Calculated properties

At the SevenNet-0 (machine-learned potential) level, Al1 Pt1 Ta1 in F-43m, cubic shows a cell volume V (Z = 4) of 223.7 Å³.